DFT (r2SCAN) predicts that TiHf2N3 [P63mc] has a B_0 of 276 GPa.
r2SCAN+rVV10 gives Sr6AsP3 [P21/c] a NN Sr–P separation of 2.95 Å and a NN Sr–As separation of 2.98 Å.